crystal	symmetry	method	calculated density [g/cm^3]	signed distance to the hull of all other phases (positive above) [meV/atom]	experimental value
V2O5	P2_1/m	r2SCAN+U+rVV10	3.54	23	V2O5 (orthorhombic, Pmmn): density 3.35 g/cm³ (theoretical density)